We ran r2SCAN+rVV10 on triclinic Cu₂HgI₅ in P1, No. 1 and found that its distance to the convex hull is 74 meV atom⁻¹, its cohesion energy is 2.21 eV atom⁻¹, its density of states at the Fermi level is 0.35 per eV per atom, its Sommerfeld parameter γ from the bare DOS at EF is 6.56 mJ/(mol K²), its mass density is 5.85 g cm⁻³ and its ΔEf with SOC is -0.175 eV atom⁻¹.